Computed values

## rhombohedral TlAg2GaF6 (space group R-3)
r²SCAN shifted to the HSE06 gap results
ordinary-ray index of refraction at a wavelength of 589 nm: 1.75
refractive index n in the crystallographic c direction at λ = 589 nm: 1.78

## orthorhombic Rb2TlKH4 (space group Cmmm)
DFT (PBEsol) results
lowest q = 0 optical phonon frequency ν_opt (minus sign if imaginary): -257.5 1/cm
one-third of the trace of the high-frequency dielectric tensor: 4.403
static refractive index n(0) averaged over directions: 2.098

## monoclinic Pb7S2Se2Te3 (space group C2/m)
HSE06 hybrid DFT results
calculated band gap: 0.85 eV

## rhombohedral thallium indium selenide(10-11) surface (space group R-3m)
r²SCAN+rVV10 results
specific surface energy: 0.45 J m-2

## tetragonal CaRhPtSi2 (space group I-4m2)
r2SCAN meta-GGA results
B_0: 135 GPa

## tetragonal Fr2KCdF6 (space group I4/m), neutral point defect V_F (site 1 of 2), 30-atom cell
SG4 results
remark: doubtful: a label or description may not fit the structure that was computed
density of states within about 0.4 eV of the Fermi energy: 0.583 states/eV per atom

## monoclinic Ca3Ga2P4(001) surface (space group C2/c)
r²SCAN+rVV10 results
specific surface energy: 0.85 J m-2

## tetragonal CuIn3Sb2Te2 (space group P-4m2)
r²SCAN + spin-orbit coupling results
remark: The undoped crystal's own electrons and holes change the coefficient by 10 μV/K or more up to 10¹⁹ per cm³ at 300 K, up to 10¹⁹ at 600 K and up to 10²⁰ at 900 K, and the second set's often at heavier doping and lower temperature too. Those values, of which some even have their sign reversed, hang on the gap, and on giving electrons and holes the same relaxation time. r2SCAN usually makes a gap too narrow
S_a (undoped, 600 K): -82 uV/K
S_a (undoped, 900 K): -111 uV/K
Seebeck tensor component S_cc at 600 K without doping: -78 uV/K
Seebeck tensor component S_cc at 900 K without doping: -104 uV/K